compound & case & theory & remark & complex binding energy for (P_Si-P_Si)[6-] from P_Si[3-] + P_Si[3-] (positive = bound) [eV] \\
\hline
zircon-type HfSiO4 & substitutional P impurity at the Si site neighboring a substitutional P impurity at the Si site & PBE0 & some electrons of P_Si–P_Si(-6) may be the host's own; P_Si–P_Si(-6) may not be converged; the host may rearrange around P_Si–P_Si(-6); some electrons of P_Si(-3) may be the host's own & -0.91 \\